First-principles data

hybrid DFT (HSE06) predicts that the Os_{Hf} defect in a-Hf18.18Si18.18N18.18O45.45 (at.%) (remark: this method missed its lab check in oxides; a learned potential made the glass) has a σ[ε_vert(-2→-1) − E_VBM] over sites of 0.38 eV.